First-principles data

A (010) slab of Sc2FeC2 (C2/m, monoclinic) (slab thickness = 9.2 Å) was studied in PBEsol+DMFT, where its γ_el equals 28.325 mJ/(mol K²).
Within PBEsol+DMFT, MoZn2Al (P4/mmm, tetragonal) is found to have a γ_el of 7.892 mJ/(mol K²).
A (100) slab of HfNb2IrO8 (Cmmm, orthorhombic) (slab thickness = 10.2 Å) was studied in PBEsol+DMFT, where its γ_el equals 16.69 mJ/(mol K²).
Within PBEsol+DMFT, a (100) slab of SrNi2Si (Pmmn, orthorhombic) (slab thickness = 4.0 Å) is found to have a γ_el of 3.804 mJ/(mol K²).
Within PBEsol+DMFT, Mo2H (I41/amd, tetragonal) (using the V2H cell parameters) is found to have a γ_el of 4.914 mJ/(mol K²).
Pd3Sb (Pm-3m, cubic) (using the Ni3Sb cell parameters) was studied in PBEsol+DMFT, where its γ_el equals 5.460 mJ/(mol K²).
HfPd2Al (P63/mmc, hexagonal) was studied in PBEsol+DMFT, where its γ_el equals 6.212 mJ/(mol K²).
Zr3IrCuNiAl3 (P-6, hexagonal) was studied in PBEsol+DMFT, where its γ_el equals 6.471 mJ/(mol K²).
Nb2WSi6 (C222, orthorhombic) was studied in PBEsol+DMFT, where its γ_el equals 6.966 mJ/(mol K²).
Within PBEsol+DMFT, B2 cobalt aluminide (CoAl) (Pm-3m, cubic) is found to have a γ_el of 2.102 mJ/(mol K²).
Within PBEsol+DMFT, Co5Ge3 (Cmmm, orthorhombic) (+2.4% (010) biaxial strain) is found to have a γ_el of 30.064 mJ/(mol K²).
Ni3Sb4 (C2/m, monoclinic) (under an applied pressure of 2.5 GPa) was studied in PBEsol+DMFT, where its γ_el equals 8.512 mJ/(mol K²).